1. CaMg₂Bi₂(011̄1) covered by GdGaO₃(001), fit 2: r²SCAN+rVV10 with HSE06 band edges (remark: 4f levels left out) valence band offset ΔEv (positive if lower in the substrate) -4.30 eV, conduction band offset ΔEc (positive if lower in the substrate) 0.953 eV